First-principles data

HSE06 gives a (10-14)-oriented surface of ilmenite-type CaSnO3 (O-terminated, with 2 O beneath, from the bulk band edges) a surface electron affinity of 3.0 eV. HSE06 gives a (20-1)-oriented surface of Tl2Cu2Hf3Se8 (thallium copper hafnium selenide) in C2/m (Tl-terminated, with Se beneath, from the bulk band edges) a surface electron affinity of 3.5 eV. r2SCAN predicts that a (101)-oriented surface of chalcopyrite ZnGeAs2 in I-42d (terminated by a half-occupied layer of As, with Zn, As and Ge beneath, from the bulk band edges) has a surface electron affinity of 4.1 eV. Experiment gives ZnGeAs2 (chalcopyrite, I-42d) a surface electron affinity of 4.2 eV. HSE06 gives a (10-10)-oriented surface of hexagonal perovskite BaNiO3 (Ba-terminated, with O beneath, from the bulk band edges) a surface electron affinity of 2.0 eV. HSE06 gives a (001)-oriented surface of anti-Ruddlesden-Popper Ba4Sb2O (Ba-terminated, with Sb beneath, from the bulk band edges) a surface electron affinity of 2.6 eV. HSE06 gives a (10-10)-oriented surface of HgO (mercury oxide) in P3_221 (O-terminated, with Hg beneath, from the bulk band edges) a surface electron affinity of 4.8 eV. r2SCAN predicts that the (100) surface of Ag2InBS4 in I-4 (5.5 Å film) has a surface electron affinity of 4.3 eV. r2SCAN+rVV10 predicts that a (110)-oriented surface of SbS2 in C2/m (Sb-terminated, with SbS beneath, from the bulk band edges) has a surface electron affinity of 3.7 eV. r2SCAN predicts that a (100)-oriented surface of BaCuSF in P4/nmm (BaCuSF-terminated, with BaCuSF beneath, from the bulk band edges) has a surface electron affinity of 1.2 eV. HSE06 predicts that a (100)-oriented surface of SnGeO3 in P2_1/c (O-terminated, with Ge beneath, from the bulk band edges) has a surface electron affinity of 3.5 eV. r2SCAN gives a (01-11)-oriented surface of Ce2N2Se in P-3m1 (N-terminated, with Ce beneath, from the bulk band edges) a surface electron affinity of 3.9 eV. r2SCAN predicts that the (20-1) surface of Sr8RhSi2O14 in C2 (ending in O over SiO, from the bulk band edges) has a surface electron affinity of 4.1 eV. PBEsol+D3(BJ) predicts that a (001)-oriented surface of RbLiBr2 (rubidium lithium bromide) in Immm (7.7 Å thick layer) has a surface electron affinity of 2.3 eV. HSE06 gives a (10-10)-oriented surface of La3MnFeS7 (lanthanum manganese iron sulfide) in P6_3 (S-terminated, with S and La beneath, from the bulk band edges) a surface electron affinity of 3.9 eV. HISS predicts that a (100)-oriented surface of Ag2GaBS4 in I-4 (13.7 Å thick layer) has a surface electron affinity of 4.1 eV. HSE06@PBE gives a 2D sheet of orthorhombic Sb2Se3 (1L) a surface electron affinity of 4.2 eV. Experimentally, Sb2Se3 (Pnma) has a surface electron affinity of 4.15 eV. HSE06 predicts that the (010) surface of Sc2TiO5 in Cmc21 (ending in O over O and ScTi, from the bulk band edges) has a surface electron affinity of 3.6 eV. HSE06 gives the (101) surface of Ag2InGaSe4 in I-4 (ending in Ag over Se and Ag, from the bulk band edges) a surface electron affinity of 4.6 eV. HSE06 gives a (100)-oriented surface of NiAl2O4 (nickel aluminum oxide) in P4_122 (terminated by a half-occupied layer of Ni2O4, with NiAl3O4 beneath, from the bulk band edges) a surface electron affinity of 1.4 eV. r2SCAN+rVV10 gives a (001)-oriented surface of ZnC4N2S4O8F12 in P2_1/c (terminated by F (out of NOF), with F, CF, NO (out of NOF), S, OF, S, O, C, O, ZnF4, O, C, O, S, OF, S and NOF beneath, from the bulk band edges) a surface electron affinity of 1.8 eV. HSE06 gives a (110)-oriented surface of Hg2BeTe3 (mercury beryllium telluride) in Cmc2_1 (Te-terminated, with HgBeTe beneath, from the bulk band edges) a surface electron affinity of 4.1 eV. HSE06 gives a (102)-oriented surface of InGeTaS5 in P-1 (GeS2-terminated, with S beneath, from the bulk band edges) a surface electron affinity of 5.5 eV. HSE06 gives a (10-11)-oriented surface of KPrS2 (potassium praseodymium sulfide) in R-3m (terminated by a half-occupied layer of K, with S beneath, from the bulk band edges) (remark: 4f levels left out) a surface electron affinity of 2.1 eV. HSE06 predicts that a (0001)-oriented surface of HgP2 (mercury phosphide) in R3m (Hg-terminated, with P beneath, from the bulk band edges) has a surface electron affinity of 4.3 eV.